Computed values

crystal; space group; functional; volume [Å³/atom]
orthorhombic BaCu2As4; Fddd; r2SCAN; 22.2
BiGaTe; Pm; r2SCAN+rVV10; 34.8